{"formula": "MgNi4O8", "sg": "#166", "case": "temperature: 300", "xc": "Boltzmann equation in r²SCAN+U", "average phonon linewidth-to-frequency ratio at 300 K from the Boltzmann transport equation with r2SCAN+U [%]": 0.60, "wave-like tunneling fraction of the lattice thermal conductivity at 300 K from the Boltzmann transport equation with r2SCAN+U [%]": 1.00}
{"formula": "Al2GeTe4", "sg": "I-4", "xc": "r²SCAN and r²SCAN+rVV10", "wavenumber of the highest-lying longitudinal polar phonon [cm-1]": 329}